Calculated properties

Crystal, Symmetry, Case, Functional, Result
monoclinic BaC₂, "C2/m, no. 12", -, GGA-PBEsol, min. optical phonon freq. at Γ (imag. as negative) 37.20 cm⁻¹; mean clamped-ion dielectric constant 3.739; polarization-averaged long-wavelength refractive index 1.934
Ga5P3Sb2, R3m, "+1.6% uniaxial strain along [11-20], other dimensions held", SevenNet-0 (machine-learned potential), min. optical phonon freq. at Γ (imag. as negative) 27.58 cm⁻¹
rhombohedral Hf₂Mo₃Pt, "R-3m, no. 166", on the lattice of Hf2Ta3Pt, GGA-PBEsol, min. optical phonon freq. at Γ (imag. as negative) 57.86 cm⁻¹
trigonal Rb₂LiAlF₆, "P-3m1, no. 164", -3% biaxial strain in the (11-20) plane, PET-MAD-S 1.6 (machine-learned potential), min. optical phonon freq. at Γ (imag. as negative) 67.24 cm⁻¹